DFT results

r2SCAN meta-GGA predicts that RbMnAsO (Pmc21) has a shortest Mn–O distance of 1.84 Å, a shortest Mn–As distance of 2.45 Å and a shortest Rb–O distance of 2.75 Å.